Computed values

Pd₃Pt₂Bi₂ (C2/m) by HSE06 hybrid DFT => calculated band gap 0.0 eV
MgMnTeO6 (P312), at 6 GPa by HSE06 hybrid DFT (remark: not the ground state) => calculated band gap 3.7 eV
Cs₂NaNdI₆ (Fm3̄m) by r2SCAN+rVV10 (remark: 4f levels left out) => calculated band gap 3.5 eV
TaS2H (R3m) by HSE12s+SOC => calculated band gap 2.7 eV